{"compound": "Ba2Zr3O8", "space_group": "C2/m", "method": "HSE", "ε_inf": 3.52, "refr. index": 1.88, "birefringence Δn": 0.128, "below-gap reflectance": 0.093, "high-frequency polarizability α_∞ [Å³ per formula unit]": 23.6}
{"compound": "Sc4CuC2Sb", "space_group": "P-6m2", "method": "r²SCAN", "net magnetic moment μ [μB per atom]": 0.10}
{"compound": "M-fergusonite lutetium orthoniobate", "system": "under uniaxial strain of +2.4% in the [100] direction, other dimensions fixed", "method": "GGA-PBEsol", "computed energy gap [eV]": 3.64}
{"compound": "Ti4Pt2Cu3", "space_group": "P-3m1", "method": "r²SCAN", "DOS at the Fermi level (SOC included) [per eV per atom]": 0.72, "SOC-corrected cohesive energy [eV atom⁻¹]": 4.97}
{"compound": "Sr7Ga16CrTe16Se16", "space_group": "P2", "method": "HSEsol", "enthalpy of formation [eV atom⁻¹]": -0.96}
{"compound": "Ba2IrAgC", "space_group": "P4/mmm", "method": "r²SCAN", "bare plasma frequency ω_pl [eV]": 3.86, "Fermi-surface rms average of v_F [×10⁵ m/s]": 5.47, "λ × ρ_0 [×10⁻¹⁶ Ω m²]": 19.7, "smallest principal plasma frequency [eV]": 2.38, "Drude plasma energy (maximum over directions) [eV]": 5.79, "ρλ product along the best axis [×10⁻¹⁶ Ω m²]": 9.66}
{"compound": "SiO2(100) [I-42d] on Li2CN2(101)", "method": "r2SCAN+rVV10", "minimum distance across the interface d_min [Å]": 1.72}
{"compound": "ScIr3Al2", "space_group": "P4/mmm", "method": "r²SCAN", "number of electrons in occupied 3d states per Sc atom": 1.9, "occupied Sc 3d band center relative to the Fermi level [eV]": -3.21, "number of electrons in occupied 5d states per Ir atom": 8.1, "occupied Ir 5d band center relative to the Fermi level [eV]": -3.61, "number of electrons in occupied 3p states per Al atom": 2.2, "occupied Al 3p band center relative to the Fermi level [eV]": -5.13}
{"compound": "KLiTlSb", "space_group": "R3m", "method": "PET-OMAD-S (machine-learned potential)", "c44 [GPa]": 7.71, "Poisson's ratio (Hill)": 0.268, "longitudinal wave speed c_L in a polycrystal [km s⁻¹]": 2.563, "polycrystalline shear wave velocity [km s⁻¹]": 1.443, "Debye temperature Θ_D from the average sound velocity [K]": 151.9}
{"compound": "Y2Ir2Cu", "space_group": "Immm", "method": "PBEsol with spin–orbit coupling", "SC gap [meV]": 0.17, "relative spread of the superconducting gap [%]": 68, "superconducting London penetration depth [nm]": 69, "ξ [nm]": 290, "electronic heat capacity coefficient renormalised by electron-phonon coupling [mJ/(K² mol of formula units)]": 13, "spin-summed density of states at the Fermi energy [per eV per atom]": 0.72}
{"compound": "SnGe2Se3", "space_group": "P2_1/m", "method": "r2SCAN+rVV10", "effective mass of electrons [mₑ]": 0.21}
{"compound": "HfSnS3", "space_group": "Pnma", "system": "substitutional holmium on the tin site, in the growth regime where the defect forms most readily", "method": "r2SCAN+rVV10 with HSE06 band edges", "formation energy (charge +1, Fermi level at VBM) [eV]": -0.01, "formation energy (charge 0, Fermi level at VBM) [eV]": 1.64}